Computed values

We ran r²SCAN on Sc3Au4Al7 (C2/m) and found that its highest vibration at Γ, without the longitudinal shift is 358 cm⁻¹, its lowest optical vibration is 62 cm⁻¹ and its frequency of Sc in step with its own copies is 174.6 cm⁻¹.